Computed values

According to DFT (r2SCAN), OsSrO<sub>4</sub> (Pc) has a volumetric mass density of 7.10 g/cm³, an E<sub>hull</sub> (compound itself excluded from the hull) of 52 meV per atom and a cohesive energy per atom of 5.40 eV/atom.

At the r2SCAN+rVV10 level, CuMgAs (P4/nmm) shows a volumetric mass density of 5.55 g/cm³, an E<sub>hull</sub> (compound itself excluded from the hull) of 14 meV per atom and a cohesive energy per atom of 3.43 eV/atom.